manganese osmium boride (MnOs2B) [R3m] was studied in r²SCAN, where its shear modulus equals 166 GPa and its Young's modulus equals 413 GPa.
rubidium scandium oxide (RbScO2) [P6_3/mmc] was studied in r²SCAN, where its shear modulus equals 63 GPa and its Young's modulus equals 158 GPa.
the Sc-Ti-Co compound Sc3TiCo4 [P4/mmm] was studied in r²SCAN, where its shear modulus equals 72.4 GPa, its Young's modulus equals 179 GPa, its Poisson ratio equals 0.24, its density equals 5.83 g/cm³, its hydrostatic bulk modulus equals 114 GPa and its universal anisotropy index equals 0.03.
tantalum molybdenum sulfide (TaMoS4) [Pmma] was studied in r²SCAN, where its shear modulus equals 28 GPa and its Young's modulus equals 68 GPa.
Within r²SCAN+rVV10, bismuth sulfide (BiS) [P-3m1] is found to have a shear modulus of 18 GPa and a Young's modulus of 47 GPa.
β-KBiSe2 was studied in r²SCAN+rVV10, where its shear modulus equals 22.9 GPa, its Young's modulus equals 57.4 GPa, its Poisson ratio equals 0.25, its density equals 5.63 g/cm³, its hydrostatic bulk modulus equals 38.3 GPa and its universal anisotropy index equals 1.3.